{"formula": "ordered PtTe1.5S0.5", "sg": "C2/m", "xc": "r2SCAN+rVV10", "C46 [GPa]": -12.7}
{"formula": "CmTaO4", "sg": "P2/c", "xc": "r2SCAN", "C44 [GPa]": 67.0, "C55 [GPa]": 71.0, "C66 [GPa]": 70.2, "C15 [GPa]": 15.6, "C25 [GPa]": -14.5, "C35 [GPa]": 10.3}
{"formula": "MgMnCu4Zn2", "sg": "P4/mmm", "xc": "r2SCAN", "C11 [GPa]": 200, "C12 [GPa]": 24.7, "C13 [GPa]": 107, "C33 [GPa]": 117, "C44 [GPa]": 88.8, "C66 [GPa]": 13.4}
{"formula": "Ag2Mo2O5(SeO3)2", "sg": "C2/c", "xc": "r2SCAN", "C46 [GPa]": -2.7}
{"formula": "Sr2Al3O6F", "sg": "P-1", "xc": "r2SCAN", "C45 [GPa]": 3.9, "C46 [GPa]": -0.4, "C56 [GPa]": 0.1}
{"formula": "Ag2In8Sn", "sg": "P-1", "xc": "r2SCAN", "C45 [GPa]": 0.1, "C46 [GPa]": 0.4, "C56 [GPa]": 1.5}
{"formula": "KDy(CO3)2", "sg": "C2/c", "xc": "r2SCAN", "C11 [GPa]": 101, "C12 [GPa]": 96.6, "C13 [GPa]": 31.3, "C22 [GPa]": 148, "C23 [GPa]": 13.2, "C33 [GPa]": 84.7}
{"formula": "Mn3OF5", "sg": "C2/m", "xc": "r2SCAN+U", "C44 [GPa]": 24.2, "C55 [GPa]": 55.4, "C66 [GPa]": 22.8, "C15 [GPa]": 4.0, "C25 [GPa]": 30.2, "C35 [GPa]": 7.0}
{"formula": "Ta2VS6", "sg": "Cm", "xc": "r2SCAN+rVV10", "C11 [GPa]": 189, "C12 [GPa]": 55.6, "C13 [GPa]": 7.5, "C22 [GPa]": 188, "C23 [GPa]": 7.5, "C33 [GPa]": 45.0}
{"formula": "InGa2N3", "sg": "Cc", "xc": "r2SCAN", "C46 [GPa]": -36.8}
{"formula": "BaAg9Zn3", "sg": "C2/m", "xc": "r2SCAN", "C44 [GPa]": 33.4, "C55 [GPa]": 19.1, "C66 [GPa]": 14.2, "C15 [GPa]": -5.9, "C25 [GPa]": -4.0, "C35 [GPa]": 0.4}
{"formula": "La2Se2S", "sg": "Cmc21", "xc": "r2SCAN+rVV10 and r2SCAN", "C11 [GPa]": 108, "C12 [GPa]": 41.4, "C13 [GPa]": 53.2, "C22 [GPa]": 98.0, "C23 [GPa]": 42.2, "C33 [GPa]": 76.2}
{"formula": "Ba2Sr3Al5Sn", "sg": "P-6m2", "xc": "r2SCAN", "C11 [GPa]": 68.0, "C12 [GPa]": 23.5, "C13 [GPa]": 18.6, "C33 [GPa]": 68.4, "C44 [GPa]": 24.6}
{"formula": "Zr5TiIr6", "sg": "C2/m", "xc": "r2SCAN", "C44 [GPa]": 105, "C55 [GPa]": 56.2, "C66 [GPa]": 100, "C15 [GPa]": 14.0, "C25 [GPa]": -8.7, "C35 [GPa]": -0.5}
{"formula": "Y8CuTe4Se3", "sg": "R-3m", "xc": "r2SCAN+rVV10", "C11 [GPa]": 115, "C12 [GPa]": 36.6, "C13 [GPa]": 50.2, "C33 [GPa]": 105, "C44 [GPa]": 52.9, "C14 [GPa]": -21.6}
{"formula": "β-MnB", "xc": "r2SCAN", "C11 [GPa]": 406, "C12 [GPa]": 182, "C13 [GPa]": 151, "C22 [GPa]": 560, "C23 [GPa]": 143, "C33 [GPa]": 549}
{"formula": "ErIr3B2", "sg": "P6/mmm", "xc": "r2SCAN", "C11 [GPa]": 482, "C12 [GPa]": 134, "C13 [GPa]": 209, "C33 [GPa]": 356, "C44 [GPa]": 137}
{"formula": "Ba2IrPtAl4", "sg": "Amm2", "xc": "r2SCAN", "C11 [GPa]": 118, "C12 [GPa]": 50.0, "C13 [GPa]": 39.1, "C22 [GPa]": 153, "C23 [GPa]": 28.7, "C33 [GPa]": 83.6}
{"formula": "Ga4SnSe7", "sg": "Pc", "xc": "r2SCAN+rVV10", "C46 [GPa]": 0.2}
{"formula": "Y5GaS9", "sg": "P-1", "xc": "r2SCAN+rVV10", "C11 [GPa]": 92.2, "C12 [GPa]": 42.5, "C13 [GPa]": 28.6, "C22 [GPa]": 87.3, "C23 [GPa]": 31.7, "C33 [GPa]": 87.8}
{"formula": "La12SnGe4S28", "sg": "P1", "xc": "r2SCAN", "C44 [GPa]": 36.0, "C55 [GPa]": 28.6, "C66 [GPa]": 35.6, "C14 [GPa]": 1.9, "C15 [GPa]": 0.2, "C16 [GPa]": -1.2}
{"formula": "Ca3Cu2Si3", "sg": "Cmcm", "xc": "r2SCAN", "C11 [GPa]": 105, "C12 [GPa]": 51.0, "C13 [GPa]": 51.2, "C22 [GPa]": 97.3, "C23 [GPa]": 19.2, "C33 [GPa]": 104}
{"formula": "Ti2NbAl", "sg": "Cmcm", "xc": "r2SCAN", "C11 [GPa]": 216, "C12 [GPa]": 91.2, "C13 [GPa]": 93.2, "C22 [GPa]": 227, "C23 [GPa]": 76.0, "C33 [GPa]": 244}
{"formula": "Zr6O11", "sg": "Pmm2", "xc": "r2SCAN", "C44 [GPa]": 11.2, "C55 [GPa]": 27.2, "C66 [GPa]": 153}
{"formula": "C8H4Cu3N7", "sg": "C2/c", "xc": "r2SCAN+rVV10", "C44 [GPa]": 21.3, "C55 [GPa]": 27.7, "C66 [GPa]": 10.3, "C15 [GPa]": 10.5, "C25 [GPa]": 8.1, "C35 [GPa]": 6.3}
{"formula": "ScRh3B4", "sg": "P63/m", "xc": "r2SCAN", "C11 [GPa]": 368, "C12 [GPa]": 142, "C13 [GPa]": 186, "C33 [GPa]": 408, "C44 [GPa]": 123}
{"formula": "NiRu3Ga4", "sg": "Pmmm", "xc": "r2SCAN", "C11 [GPa]": 327, "C12 [GPa]": 165, "C13 [GPa]": 139, "C22 [GPa]": 350, "C23 [GPa]": 141, "C33 [GPa]": 334}
{"formula": "Mn2InO5", "sg": "Pbam", "xc": "r2SCAN+U", "C44 [GPa]": 57.0, "C55 [GPa]": 77.9, "C66 [GPa]": 74.8}
{"formula": "C12H9ClN4OS", "sg": "P-1", "xc": "r2SCAN+rVV10", "C44 [GPa]": 9.9, "C55 [GPa]": 4.6, "C66 [GPa]": 10.4, "C14 [GPa]": -1.7, "C15 [GPa]": 4.4, "C16 [GPa]": -7.5}
{"formula": "Sr2PdMoO6", "sg": "C2/m", "xc": "r2SCAN", "C46 [GPa]": 3.1}
{"formula": "ordered W0.5Mo0.5Se2", "sg": "P-6m2", "xc": "r2SCAN+rVV10", "C11 [GPa]": 194, "C12 [GPa]": 44.3, "C13 [GPa]": 11.2, "C33 [GPa]": 48.1, "C44 [GPa]": 15.8}
{"formula": "kappa-Ga2O3", "sg": "Pna21", "xc": "r2SCAN", "C11 [GPa]": 339, "C12 [GPa]": 166, "C13 [GPa]": 138, "C22 [GPa]": 296, "C23 [GPa]": 137, "C33 [GPa]": 301}